First-principles data

Crystal	Space group	System	Theory	Remark	Result
Zr<sub>6</sub>In<sub>2</sub>N(110) slab	No. 225	Zr<sub>2</sub>In<sub>2</sub>N-terminated, with 4 Zr beneath	DFT-r2SCAN	-	work function Φ 3.62 eV
SrMg5Sb4	P-3m1	-	r²SCAN+rVV10	-	electric field gradient (EFG) V<sub>zz</sub> at strontium nuclei -0.65 ×10²¹ V/m²; Sr quadrupolar asymmetry parameter η<sub>Q</sub> 0.00; magnitude of the Sr quadrupole coupling constant 4.82 MHz; position of the highest-frequency peak in the strontium NQR spectrum 0.804 MHz
zircon-type ZrSiO<sub>4</sub>	-	phosphorus-nitrogen pair (P<sub>Si</sub>–N<sub>O</sub>)	DFT-r2SCAN	N_O–P_Si(+5) may not be converged; the host may rearrange around N_O–P_Si(+5); the host may rearrange around N_O(+4)	pair binding energy (energy released on pairing) for N<sub>O</sub><sup>4+</sup> + P<sub>Si</sub><sup>1+</sup> -> (N<sub>O</sub>-P<sub>Si</sub>)<sup>5+</sup> -1.76 eV
BaSrNI	R-3m	-	r²SCAN + spin-orbit coupling	-	valence-band spin splitting Δ<sub>v</sub> 0.00 meV; coefficient α of the SOC-induced valence-band spin splitting 0.00 eV Å; conduction band spin-splitting energy 0.00 meV; spin-splitting coefficient α<sub>CB</sub> 0.00 eV Å
AgNbTeO<sub>6</sub>	No. 163	electron carriers	r²SCAN + spin-orbit coupling	The undoped crystal's own electrons and holes change the coefficient by 10 μV/K or more up to 10¹⁹ per cm³ at 900 K, and the second set's often at heavier doping and lower temperature too. Those values hang on the gap, and on giving electrons and holes the same relaxation time. r2SCAN usually makes a gap too narrow. HSE06 gives these bands a gap of 1.99 eV	S (600 K, doping 1e+18 cm⁻³) -608 μV K⁻¹; S (600 K, doping 1e+19 cm⁻³) -413 μV K⁻¹; S (600 K, doping 1e+20 cm⁻³) -222 μV K⁻¹; S (600 K, doping 1e+21 cm⁻³) -59 μV K⁻¹
LiBeF<sub>3</sub>	No. 15	-	DFT-HSE06	-	calculated smallest direct gap 10.78 eV; calculated band gap with SOC 10.71 eV
SnGe<sub>3</sub>O<sub>8</sub>	No. 12	-1% [100] uniaxial strain	GW (G0W0 from PBE)	-	calculated min. direct gap 3.216 eV
TlAgBeF4	P21/m	-	DFT-r2SCAN	-	electric field gradient (EFG) V<sub>zz</sub> at thallium nuclei -2.92 ×10²¹ V/m²; Tl quadrupolar asymmetry parameter η<sub>Q</sub> 0.01; electric field gradient (EFG) V<sub>zz</sub> at silver nuclei 6.02 ×10²¹ V/m²; Ag quadrupolar asymmetry parameter η<sub>Q</sub> 0.76; electric field gradient (EFG) V<sub>zz</sub> at beryllium nuclei 0.033 ×10²¹ V/m²; Be quadrupolar asymmetry parameter η<sub>Q</sub> 0.40